RPBE gives calcite-type FeBO3 in R-3c (remark: the highest of several in any direction) a LO phonon at Γ of 1235 cm⁻¹. r2SCAN0 gives scheelite-type barium molybdate (remark: the highest of several in any direction) a LO phonon at Γ of 954 cm⁻¹.